First-principles data

## K2Pb2S3 [P2/c]
r²SCAN results
unit cell volume: 470.0 Å³
number of formula units Z: 2
volume per atom: 33.57 Å³